Computed values

formula & space group & functional & remark & result \\
\hline
ErAu2 & I4/mmm & vdW-DF-cx & - & unit cell volume 118.7 Å³; number of formula units Z 2 \\
trigonal AlCu$_2$GaO$_4$ & P$\bar{3}$m1, #164 & SevenNet-0+D3(BJ) (machine-learned potential) & - & unit cell volume 84.23 Å³; number of formula units Z 1; volume per atom 10.53 Å³ \\
monoclinic Cu$_2$Fe$_4$S$_7$ & C2, #5 & r2SCAN & - & unit cell volume (26 atoms) 497.9 Å³ \\
CdGa2O4 & Pnma & HSE06 & - & unit cell volume 285.9 Å³; number of atoms in the cell 28; volume per atom 10.21 Å³ \\
orthorhombic HfN$_2$Zr$_2$ & Immm, #71 & PET-MAD-S 1.6 (machine-learned potential) & - & unit cell volume (Z = 2) 145.0 Å³ \\
orthorhombic Bi$_8$O$_9$Se$_3$ & Imm2, #44 & PBEsol & - & unit cell volume 732.8 Å³; number of atoms in the cell 40 \\
orthorhombic Hf$_3$Si$_4$V & Pmmm, #47 & HSE06 & - & unit cell volume 131.7 Å³; number of atoms in the cell 8; volume per atom 16.47 Å³ \\
SrAuBi & P63mc & PBE & - & unit cell volume (6 atoms) 182.8 Å³; volume per atom 30.46 Å³ \\
rhombohedral Al$_2$BiFeO$_6$ & R3, #146 & PET-OMat-S (machine-learned potential) & not the ground state & unit cell volume (hexagonal axes, Z = 3) 316.8 Å³; volume per atom 10.56 Å³ \\
LaYSn2 & P4/mmm & HSE06 & - & unit cell volume 114.5 Å³; number of formula units Z 1 \\
trigonal BaLaP$_2$Pd$_2$ & P$\bar{3}$m1, #164 & vdW-DF3-opt2 & - & unit cell volume 134.9 Å³; number of formula units Z 1 \\
Bi1 Ga1 Ir2 Nb2 & I$\bar{4}$2d, No. 122 & r2SCAN & - & unit cell volume (24 atoms) 469.2 Å³; volume per atom 19.55 Å³ \\